DFT results

According to DFT-r2SCAN, HgFeAl4Se8 (space group F-43m) (remark: another spin order may be lower) has a magnetic moment of 4.00 μB/formula unit.

At the DFT-r2SCAN level, AuGa2 (space group Fm-3m) shows a magnetic moment per formula unit of 0.00 μB.

According to DFT-r2SCAN, cubic SrPbHfGeO₆ (space group F4̄3m) has a M_tot of 0.00 μB per formula unit.

At the DFT-PBE level, hexagonal NaSrHg₂Pb₂ (space group P6̄m2) shows a total spin moment of 0.00 μB/formula unit.

At the r²SCAN+rVV10 level, hexagonal BaTh₂Si₆ (space group P6/mmm) shows a net moment of 0.00 μB/formula unit.

According to rev-vdW-DF2, monoclinic CrMn₂I₆ (space group C2/m) (remark: other calculations of this phase find no net moment) has a total magnetic moment of 13.96 μB/formula unit.

According to DFT-r2SCAN, orthorhombic Ba₃Zn₂O₅ (space group Fmm2) has a net magnetic moment of 0.00 μB/formula unit.

At the DFT-r2SCAN level, orthorhombic Sc₃Ta₂Pb₂B₈ (space group Pmmm) shows a magnetic moment of 0.00 μB/formula unit.

At the DFT-r2SCAN level, rhombohedral Sc₂HfTaRu₄ (space group R3̄m) shows a total magnetic moment per formula unit of 0.00 μB.

At the DFT-r2SCAN level, Mg3Ag8Ga5 (space group Cmmm) shows a M_tot of 0.00 μB per formula unit.

At the optB88-vdW level, L12 Ni₃Fe (space group Pm3̄m) shows a total magnetic moment per formula unit of 4.71 μB.

According to optPBE-vdW, tetragonal LaPrLi₂In₁₀ (space group I4/mmm) (remark: another spin order may be lower) has a net magnetic moment of 2.41 μB per formula unit.

At the DFT-r2SCAN level, monoclinic Lu₆Se₂S₃ (space group C2/m) shows a total spin moment of 0.00 μB per formula unit.

According to DFT-HSE06, double perovskite Nd₂CoMnO₆ (remark: 4f moments left out) has a net magnetic moment of 6.0 μB/formula unit.

According to DFT-r2SCAN, monoclinic LiYMgWO₆ (space group P2₁) has a magnetic moment of 0.00 μB per formula unit.

According to DFT-r2SCAN, hexagonal Ti₂SnSb (space group P6̄m2) has a total spin moment per formula unit of 0.00 μB.